Computed values

We ran DFT-r2SCAN on TiTaMoRh [F-43m] and found that its 3d-projected local density of states at the Fermi level per eV per titanium atom is 0.35, its 5d-projected local density of states at the Fermi level per eV per tantalum atom is 0.29, its 4d-projected local density of states at the Fermi level per eV per molybdenum atom is 0.24 and its 4d-projected local density of states at the Fermi level per eV per rhodium atom is 0.31.

When Ba<sub>2</sub>PtZn<sub>3</sub>Ge<sub>4</sub> [No. 115] is calculated with DFT-r2SCAN, the 5d-projected local density of states at the Fermi level per eV per barium atom is 0.36, the 5d-projected local density of states at the Fermi level per eV per platinum atom is 0.42, the 3d-projected local density of states at the Fermi level per eV per zinc atom is 0.012, the 4s-projected local density of states at the Fermi level per eV per germanium atom is 0.042 and the 4p-projected local density of states at the Fermi level per eV per germanium atom is 0.42.

When Y3Mg2Zn2 [C2/m] is calculated with DFT-r2SCAN, the 4d-projected local density of states at the Fermi level per eV per yttrium atom is 1.42 and the 3d-projected local density of states at the Fermi level per eV per zinc atom is 0.013.

When Ra<sub>2</sub>Yb(BO<sub>3</sub>)<sub>2</sub> [No. 12] is calculated with DFT-r2SCAN, the 6d-projected local density of states at the Fermi level per eV per radium atom is 0.004, the 5d-projected local density of states at the Fermi level per eV per ytterbium atom is 0.00, the 4f-projected local density of states at the Fermi level per eV per ytterbium atom is 1.09, the 2p-projected local density of states at the Fermi level per eV per boron atom is 0.001 and the 2p-projected local density of states at the Fermi level per eV per oxygen atom is 0.001.

When LaCo4Sn12 [Im-3] is calculated with DFT-r2SCAN, the 5d-projected local density of states at the Fermi level per eV per lanthanum atom is 0.24, the 4f-projected local density of states at the Fermi level per eV per lanthanum atom is 0.17, the 3d-projected local density of states at the Fermi level per eV per cobalt atom is 0.89, the 5s-projected local density of states at the Fermi level per eV per tin atom is 0.043 and the 5p-projected local density of states at the Fermi level per eV per tin atom is 0.30.

We ran DFT-r2SCAN on B2 TaMo and found that its 5d-projected local density of states at the Fermi level per eV per tantalum atom is 0.36 and its 4d-projected local density of states at the Fermi level per eV per molybdenum atom is 0.56.

We ran DFT-r2SCAN on Ba2In2Ge [C2/m] and found that its 5d-projected local density of states at the Fermi level per eV per barium atom is 0.46, its 5s-projected local density of states at the Fermi level per eV per indium atom is 0.025, its 5p-projected local density of states at the Fermi level per eV per indium atom is 0.41, its 4s-projected local density of states at the Fermi level per eV per germanium atom is 0.021 and its 4p-projected local density of states at the Fermi level per eV per germanium atom is 0.16.

When YTiS<sub>3</sub> [No. 14] is calculated with DFT-r2SCAN, the 4d-projected local density of states at the Fermi level per eV per yttrium atom is 0.011, the 3d-projected local density of states at the Fermi level per eV per titanium atom is 0.15 and the 3p-projected local density of states at the Fermi level per eV per sulfur atom is 0.011.